compound	space group	theory	result
TiZrSr2O6	P4/mmm, No. 123	SevenNet-l3i5 (machine-learned potential)	unit-cell volume (10 atoms) 135.2 Å³
SrAuP	P63/mmc	PBEsol	unit cell volume 134.7 Å³; number of atoms in the cell 6; volume per atom 22.45 Å³
InN	F-43m, No. 216	LDA	volume of the conventional unit cell (8 atoms) 119.9 Å³
gray As	-	PBEsol	unit cell volume (hexagonal axes) 125.3 Å³; number of atoms in the cell 6
MgTaRu2	Fm-3m	r2SCAN	cell volume (Z = 4) 240.7 Å³; volume per atom 15.04 Å³
Ru7Mo	Fmm2, No. 42	GFN1-xTB (tight binding)	conventional cell volume (Z = 4) 470.8 Å³
Ti2La2O7	Cmc21, No. 36	rev-vdW-DF2	unit cell volume (44 atoms) 562.1 Å³
Zn5Sr	P6/mmm, No. 191	r2SCAN	unit cell volume (6 atoms) 109.1 Å³